Calculated properties

## orthorhombic NaUZrSe₄ (Imma)
r²SCAN+rVV10 results
states at the Fermi level: 0.25 per eV per atom

## rhombohedral La₂MgSiO₆ (R3̄), at 600 K
r2SCAN meta-GGA results
lattice thermal conductivity: 3.1 W/(m K)
isotopically pure lattice thermal conductivity: 3.1 W/(m K)
lattice thermal conductivity in 100 nm grains: 2.9 W/(m K)
lattice thermal diffusivity: 0.89 mm²/s
isochoric heat capacity: 3.44 MJ/(m³ K)
heat capacity weighted anharmonic linewidth percent of frequency: 4.9

## alpha-B
r2SCAN meta-GGA results
band edge's slope at 300 K (valence edge at a fixed lattice): 0.02 meV/K
band edge's zero point shift (valence edge at a fixed lattice): 36 meV
band edge's shift at 300 K (valence edge at a fixed lattice): 37 meV

## orthorhombic SnSb (Cmcm)
r²SCAN+rVV10 results
energy of formation: 0.0 eV/atom

## rhombohedral Ho₂Zn₁₇(101̄1) slab (R3̄m), terminated by Zn over 2 Zn
r2SCAN meta-GGA results
work function: 4.2 eV

## rhombohedral Mg₆HgS₆Se (R3m)
DFT (PBEsol) results
lowest optical phonon at the zone centre (negative if imaginary): 22.31 cm⁻¹

## orthorhombic La₆ZnSb₁₅ (Imm2)
r²SCAN+rVV10 results
states at the Fermi level per eV per atom of its element (La 5d): 0.12
states at the Fermi level per eV per atom of its element (La 4f): 0.053
states at the Fermi level per eV per atom of its element (Zn 3d): 0.006
states at the Fermi level per eV per atom of its element (Sb 5s): 0.038
states at the Fermi level per eV per atom of its element (Sb 5p): 0.27

## cubic La₃GaN (Pm3̄m)
r²SCAN+rVV10 results
permittivity at 633 nm (ε1): -5.9
permittivity at 633 nm (ε2): 18

## tetragonal Cs₂NaMnF₆ (I4/mmm)
r²SCAN+U shifted to the HSE06 gap results
onset of direct absorption at 1 per μm: 3.64 eV
theoretical onset above band gap: 0.08 eV
onset of direct absorption at 10 per μm: 6.78 eV
direct absorption at 589 nm: 0.00 per μm
efficiency of an ideal solar cell 0.5 μm thick by direct absorption: 0.5 %

## monoclinic HfNb₂Te₆ (C2/m), two-dimensional structure, 1 layer
DFT-LDA results
theoretical band gap: 0.0 eV

## cubic VRu₃ (Pm3̄m)
r2SCAN meta-GGA results
volume: 13 Å³/atom

## AgGaGe2O6 (C2/c)
r²SCAN shifted to the HSE06 gap results
refractive index at 589 nm (at 13° from a): 1.77
refractive index at 589 nm (along b): 1.80
refractive index at 589 nm (at 34° from c): 1.81

## rhombohedral InGaNAs(112̄0) slab (R3m), 5.6 Å film
HSE06 hybrid DFT results
surface electron affinity: 4.4 eV

## orthorhombic CsInO (Cmce)
r²SCAN+rVV10 results
states at the Fermi level: 0.019 per eV per atom

## C12H20O4 (P21)
r²SCAN+rVV10 results
energy above hull: 148 meV/atom
cohesive energy: 4.50 eV/atom
density: 1.41 g/cm³

## HfNi3Ga2 (P63/mmc)
r2SCAN meta-GGA results
states at Fermi level with spin-orbit coupling: 0.63 per eV per atom

## tetragonal ThTa₄O₁₂ (I4/mmm)
HSE06 hybrid DFT results
theoretical band gap: 3.5 eV

## tetragonal Ag₅(PO₄)Se (P4/nmm), C_O defect, in the growth that favours it most
r²SCAN with HSE06 band edges results
remark: further charges may be stable
formation energy with Fermi level at valence band top (charge 0): 5.22 eV
formation energy with Fermi level at valence band top (charge -1): 6.49 eV
formation energy with Fermi level at valence band top (charge -2): 8.24 eV

## tetragonal Co₅Al₄Si (P4/mmm)
r2SCAN meta-GGA results
rms displacement along one axis at 0 K (Co): 0.037 Å
rms displacement along one axis at 0 K (Al): 0.045 Å
rms displacement along one axis at 0 K (Si): 0.045 Å

## HfMoNi6 (P-6m2)
r2SCAN meta-GGA results
volume: 12 Å³/atom

## cubic DyHg (Pm3̄m)
r2SCAN meta-GGA results
wavelength (dip in reflectance): 630 nm
reflectance (dip in reflectance): 48 %

## triclinic Mn₂Si₄O₁₁ (P1̄)
r²SCAN+U results
electrons per atom (filled shells, Mn 3d): 4.9
band centre from the valence band top (filled shells, Mn 3d): -3.20 eV
electrons per atom (filled shells, Si 3p): 0.9
band centre from the valence band top (filled shells, Si 3p): -4.85 eV
electrons per atom (filled shells, O 2p): 5.1
band centre from the valence band top (filled shells, O 2p): -3.08 eV

## BePd on 4H-SiC(000-1)
r2SCAN meta-GGA results
interface energy: 1.66 J/m²

## monoclinic Sr₂WN₃ (C2/c)
r2SCAN meta-GGA results
energy of formation: -1.0 eV/atom

## tetragonal CuInS₂(110) with a rhombohedral NdAlO₃(101̄4) overlayer
r²SCAN+rVV10 results
work of separation: 0.836 J/m²
shortest distance across: 2.02 Å
interface dipole: -1.07 eV

## rhombohedral CaNi₄O₈ (R3̄m)
r²SCAN+U results
mean linear thermal expansion at 300 K: 6.0 ppm/K
mean linear thermal expansion from 300 to 1000 K: 7.5 ppm/K
fully quasi harmonic thermal expansion at 300 K: 6.1 ppm/K
mean Gruneisen parameter at 300 K: 0.71
thermal pressure at 300 K: 1.7 MPa/K
zero point swelling: 0.76 % of volume

## tetragonal Sc₂RuAl (P4/mmm)
r2SCAN meta-GGA results
quadrupole coupling size (Ru): 12.5 MHz
highest NQR line (Ru): 3.76 MHz
field gradient Vzz (Al): 0.09 ×10²¹ V/m²
field gradient's asymmetry (Al): 0.00
quadrupole coupling size (Al): 0.312 MHz
highest NQR line (Al): 0.094 MHz

## monoclinic CoTi₂O₂(PO₄)₂ (P2₁/c)
r²SCAN+U results
magnetisation: 0.20 T

## 2H-TaSe₂
HSE06 hybrid DFT results
hole mass in the heaviest direction: 2.9 m_e
hole density of states mass: 4.0 m_e
effective density of valence states at 300 K: 2e+20 per cm³

## triclinic ZnCoGe₂O₆ (P1̄)
r²SCAN+U results
field gradient Vzz (Zn): -7.90 ×10²¹ V/m²
field gradient's asymmetry (Zn): 0.20
quadrupole coupling size (Zn): 23.3 MHz
highest NQR line (Zn): 6.93 MHz
field gradient Vzz (Co): 9.90 ×10²¹ V/m²
field gradient's asymmetry (Co): 0.49

## orthorhombic AgAlS₂ (Pmc2₁)
r²SCAN+rVV10 results
bulk modulus: 72 GPa

## orthorhombic Ca₂MgZn₂ (Immm)
r2SCAN meta-GGA results
states at the Fermi level: 0.51 per eV per atom